{"formula": "diindium tritelluride", "sg": "Cc", "xc": "HSEsol", "cell volume [Å³]": 705.2, "number of formula units Z": 4}
{"formula": "AgAl3 intermetallic", "sg": "I4/mmm", "xc": "DFT (PBEsol)", "unit-cell volume (Z = 2) [Å³]": 131.5}
{"formula": "Al3C", "sg": "P3", "xc": "DFT (r2SCAN)", "volume of the unit cell (Z = 15) [Å³]": 819.6, "volume per atom [Å³]": 13.66}
{"formula": "YIr3B (yttrium iridium boride)", "sg": "Pm-3m", "xc": "DFT (r2SCAN)", "unit cell volume [Å³]": 74.05, "number of formula units Z": 1}